Crystal	Space group	Theory	Resistivity at 300 K of a square wire 8 nm wide [μΩ cm]
rhombohedral Hf6C	No. 148	DFT-PBEsol	68.0